First-principles data

According to rev-vdW-DF2, V2Pt2Se5Te3 (space group P3m1) has a net magnetic moment of 0.23 μB/atom.
According to r²SCAN, YbCo6Ge6 (space group P6/mmm, no. 191) has a net magnetic moment of 0.00 μB/atom.
According to r²SCAN, FeBe3 (space group P4/mmm, no. 123) (remark: not the ground state) has a net magnetic moment of 0.00 μB/atom.
According to r²SCAN, AuSn5Ge (space group P3m1, no. 156) has a net magnetic moment of 0.00 μB/atom.
At the TASK level, Cr3WTi2C6 (space group C2/m) shows a net magnetic moment of 0.55 μB/atom.
According to r²SCAN, BaMn2O4(O2)2 (space group Fddd) has a net magnetic moment of 0.00 μB/atom.
At the r2SCAN+U level, BaYCoMnO5 (space group Cm) shows a net magnetic moment of 0.17 μB/atom.
According to r²SCAN, V3Ni10Cu5Pb2 (space group P-4m2, no. 115) has a net magnetic moment of 0.00 μB/atom.